First-principles data

Within a hydrogen-like model (on r2SCAN's band mass), tellurium substituting for bismuth (Te_Bi) in Al2BiSb (space group I-42d) (remark: a hydrogen-like estimate) is found to have an EC − ED (HSE06) of 0.01 eV and a HSE06 trap depth of the deepest defect level, relative to the nearest band edge of 0.01 eV.

Within the study of a defect in HSE06 (with r2SCAN's lattice and size correction), titanium substituting for aluminum (Ti_Al) in LaAl3O6 (space group C2/c) is found to have an EC − ED (HSE06) of 1.77 eV, a HSE06 acceptor ionisation energy of the defect, measured from the top of the valence band of 5.48 eV and a HSE06 trap depth of the deepest defect level, relative to the nearest band edge of 1.77 eV.

Within a hydrogen-like model (on r2SCAN's band mass), phosphorus substituting for germanium (P_Ge) in chalcopyrite ZnGeSb2 (space group I-42d) (remark: a hydrogen-like estimate) is found to have an EC − ED (HSE06) of 0.00 eV and a HSE06 trap depth of the deepest defect level, relative to the nearest band edge of 0.00 eV.

Selenium substituting for nitrogen (Se_N) in C2N2 (space group Pbca) was studied in the study of a defect in HSE06 (with r2SCAN+rVV10's lattice and size correction), where its EC − ED (HSE06) equals 2.99 eV, its HSE06 acceptor ionisation energy of the defect, measured from the top of the valence band equals 5.63 eV and its HSE06 trap depth of the deepest defect level, relative to the nearest band edge equals 2.99 eV.